Measured properties

formula	Sommerfeld coefficient (measured) [mJ/(mol K²)]
Sr3Ru2O7 (zero magnetic field, low-temperature C/T)	220